First-principles data

At the a fit to the RPA's screening (on r²SCAN's bands) level, orthorhombic PbSbO2I in No. 63 shows a reciprocal screening length of 1.26 Å⁻¹.
At the a fit to the RPA's screening (on r²SCAN's bands) level, rhombohedral Ca2Y2Te5 in No. 166 shows a reciprocal screening length of 1.18 Å⁻¹.
According to a fit to the RPA's screening (on r²SCAN's bands), monoclinic GaPN2 in No. 7 has a reciprocal screening length of 1.37 Å⁻¹.
At the a fit to the RPA's screening (on r²SCAN's bands) level, GeAs2Te4 in R-3m shows a reciprocal screening length of 1.20 Å⁻¹.
At the a fit to the RPA's screening (on r²SCAN's bands) level, cubic NaTl2LuF6 in No. 225 shows a reciprocal screening length of 1.29 Å⁻¹.
According to a fit to the RPA's screening (on r²SCAN's bands), cubic thallium magnesium chloride in No. 221 has a reciprocal screening length of 1.27 Å⁻¹.
At the a fit to the RPA's screening (on r²SCAN's bands) level, rhombohedral Rb2K4SbP in No. 166 shows a reciprocal screening length of 1.09 Å⁻¹.
At the a fit to the RPA's screening (on r²SCAN's bands) level, rhombohedral LiAcTeF2 in No. 166 shows a reciprocal screening length of 1.26 Å⁻¹.
At the a fit to the RPA's screening (on r²SCAN's bands) level, rhombohedral metaboric acid in No. 146 shows a reciprocal screening length of 1.50 Å⁻¹.